DFT results

trigonal ZnMnAsO$_6$ (P$\bar{3}$1c), T/K = 600; r²SCAN+U; size of cubic forces relative to harmonic forces in per cent for classical thermal motion 23; percentage share of four-phonon interactions in the scattering of heat-conducting phonons 13; 100 × κ$_C$/(κ$_P$ + κ$_C$) 19
hexagonal AgAuGa$_2$O$_4$ (P$\bar{6}$m2), T/K = 600; r2SCAN; size of cubic forces relative to harmonic forces in per cent for classical thermal motion 23; percentage share of four-phonon interactions in the scattering of heat-conducting phonons 17; 100 × κ$_C$/(κ$_P$ + κ$_C$) 4
tetragonal ZnInGaSe$_4$ (I$\bar{4}$), T/K = 300; r²SCAN+rVV10; size of cubic forces relative to harmonic forces in per cent for classical thermal motion 19; percentage share of four-phonon interactions in the scattering of heat-conducting phonons 8; 100 × κ$_C$/(κ$_P$ + κ$_C$) 1
Hf2O(PO4)2 (Cmce), at 600 K; r2SCAN; size of cubic forces relative to harmonic forces in per cent for classical thermal motion 17; percentage share of four-phonon interactions in the scattering of heat-conducting phonons 19; 100 × κ$_C$/(κ$_P$ + κ$_C$) 18
orthorhombic Ga$_2$AlN$_3$ (Imm2), T/K = 300; r2SCAN; size of cubic forces relative to harmonic forces in per cent for classical thermal motion 13; percentage share of four-phonon interactions in the scattering of heat-conducting phonons 2; 100 × κ$_C$/(κ$_P$ + κ$_C$) 0.00
monoclinic DySCl (P2$_1$/c), T/K = 600; r2SCAN; size of cubic forces relative to harmonic forces in per cent for classical thermal motion 25; percentage share of four-phonon interactions in the scattering of heat-conducting phonons 17; 100 × κ$_C$/(κ$_P$ + κ$_C$) 17
monoclinic Ca$_2$RhNbO$_6$ (P2$_1$/c), T/K = 600; r2SCAN; size of cubic forces relative to harmonic forces in per cent for classical thermal motion 22; percentage share of four-phonon interactions in the scattering of heat-conducting phonons 12; 100 × κ$_C$/(κ$_P$ + κ$_C$) 22
LaCrO4(OH) (P2_1/c, No. 14), at 300 K; r2SCAN; size of cubic forces relative to harmonic forces in per cent for classical thermal motion 16
ε-VO(PO4) (Cc), at 300 K; r2SCAN; size of cubic forces relative to harmonic forces in per cent for classical thermal motion 13; percentage share of four-phonon interactions in the scattering of heat-conducting phonons 13; 100 × κ$_C$/(κ$_P$ + κ$_C$) 7
CdCl2-type nickel iodide (R$\bar{3}$m), T/K = 300; r²SCAN+U+rVV10; size of cubic forces relative to harmonic forces in per cent for classical thermal motion 21; percentage share of four-phonon interactions in the scattering of heat-conducting phonons 12; 100 × κ$_C$/(κ$_P$ + κ$_C$) 1
monoclinic ordered Mg$_{0.5}$Cd$_{0.5}$O (Cm), T/K = 600; r2SCAN; size of cubic forces relative to harmonic forces in per cent for classical thermal motion 29; percentage share of four-phonon interactions in the scattering of heat-conducting phonons 17; 100 × κ$_C$/(κ$_P$ + κ$_C$) 4
monoclinic Ba$_2$Sc$_2$(B$_2$O$_5$)(BO$_3$)$_2$ (C2/c), T/K = 300; r2SCAN; size of cubic forces relative to harmonic forces in per cent for classical thermal motion 13
tetragonal Cu$_4$TiS$_4$ (I$\bar{4}$2m), T/K = 600; r2SCAN; size of cubic forces relative to harmonic forces in per cent for classical thermal motion 29; percentage share of four-phonon interactions in the scattering of heat-conducting phonons 22; 100 × κ$_C$/(κ$_P$ + κ$_C$) 11
orthorhombic NdTiO$_3$ (Pnma), T/K = 600; r²SCAN+U; size of cubic forces relative to harmonic forces in per cent for classical thermal motion 21; percentage share of four-phonon interactions in the scattering of heat-conducting phonons 7; 100 × κ$_C$/(κ$_P$ + κ$_C$) 23
monoclinic RbCr$_3$S$_5$ (C2/m), T/K = 600; r2SCAN; size of cubic forces relative to harmonic forces in per cent for classical thermal motion 23; percentage share of four-phonon interactions in the scattering of heat-conducting phonons 16; 100 × κ$_C$/(κ$_P$ + κ$_C$) 9
γ-BiB3O6 (P21/c), at 600 K; r2SCAN; size of cubic forces relative to harmonic forces in per cent for classical thermal motion 14; percentage share of four-phonon interactions in the scattering of heat-conducting phonons 10; 100 × κ$_C$/(κ$_P$ + κ$_C$) 38
orthorhombic CuCoPtS$_4$ (Imma), T/K = 300; r2SCAN; size of cubic forces relative to harmonic forces in per cent for classical thermal motion 14; percentage share of four-phonon interactions in the scattering of heat-conducting phonons 7; 100 × κ$_C$/(κ$_P$ + κ$_C$) 1
monoclinic Li$_2$MoO$_3$(TeO$_3$) (P2$_1$/c), T/K = 300; r2SCAN; size of cubic forces relative to harmonic forces in per cent for classical thermal motion 15; percentage share of four-phonon interactions in the scattering of heat-conducting phonons 9; 100 × κ$_C$/(κ$_P$ + κ$_C$) 22
rhombohedral ordered In$_{0.5}$Ga$_{0.5}$O (R$\bar{3}$m), T/K = 600; r2SCAN; size of cubic forces relative to harmonic forces in per cent for classical thermal motion 23; percentage share of four-phonon interactions in the scattering of heat-conducting phonons 13; 100 × κ$_C$/(κ$_P$ + κ$_C$) 3
PbFCl-type strontium fluorobromide, T/K = 600; r2SCAN; size of cubic forces relative to harmonic forces in per cent for classical thermal motion 26; percentage share of four-phonon interactions in the scattering of heat-conducting phonons 23; 100 × κ$_C$/(κ$_P$ + κ$_C$) 14
trigonal MgZnNiTi$_3$O$_9$ (P3), T/K = 300; r²SCAN+U; size of cubic forces relative to harmonic forces in per cent for classical thermal motion 15; percentage share of four-phonon interactions in the scattering of heat-conducting phonons 7; 100 × κ$_C$/(κ$_P$ + κ$_C$) 14
ZnGaAsS (R3m), at 600 K; r2SCAN; size of cubic forces relative to harmonic forces in per cent for classical thermal motion 24; percentage share of four-phonon interactions in the scattering of heat-conducting phonons 18; 100 × κ$_C$/(κ$_P$ + κ$_C$) 2
monoclinic Ba$_2$ZnSi$_2$S$_7$ (C2/c), T/K = 600; r²SCAN+rVV10; size of cubic forces relative to harmonic forces in per cent for classical thermal motion 25; percentage share of four-phonon interactions in the scattering of heat-conducting phonons 11; 100 × κ$_C$/(κ$_P$ + κ$_C$) 19
tetragonal Ba$_2$Sc$_2$O$_5$ (P4/mmm), T/K = 300; r2SCAN; size of cubic forces relative to harmonic forces in per cent for classical thermal motion 15; percentage share of four-phonon interactions in the scattering of heat-conducting phonons 18; 100 × κ$_C$/(κ$_P$ + κ$_C$) 14